Crystal  Space group  Functional  E_mix (ref. SrClBr and CaClBr, both P21/m) [meV atom⁻¹]
Br4CaCl4Sr3  Cm, no. 8  optB88-vdW  4.225